- Mo-Ir-Co compound MoIr2Co [Cmcm, No. 63], (001) biaxial strain, ε∥ = +1.5%, ε⊥ = 0: SG4 DOS near EF (about ±0.2 eV) 0.895 states/eV per atom, ΔE vs. the undeformed cell 14.10 meV atom⁻¹, average in-plane stress (σxx + σyy)/2 (tensile > 0) 11.11 GPa
- ScHf3Nb2 [P-62m], on the lattice of ScHf3Zr2: DFT (LDA) DOS near EF (about ±0.2 eV) 1.352 states/eV per atom
- Mg-Pd-Al-Ga compound Mg6Pd2AlGa [Pmm2, No. 25], +1% strain along the [010] axis, no transverse cell relaxation: vdW-DF-cx DOS near EF (about ±0.2 eV) 0.368 states/eV per atom
- Ca2PtAu [Amm2]: WC DOS near EF (about ±0.2 eV) 0.349 states/eV per atom, Fermi-surface average of vF 6.790 10⁵ m/s